[r2SCAN meta-GGA] fluorite-type AuIn2: adhesion work on the Zn(0001) surface (r2SCAN meta-GGA) = 0.75 J/m², r2SCAN interface energy with Zn(0001) = 0.27 J/m², r2SCAN wetting ratio with Zn(0001) = 0.968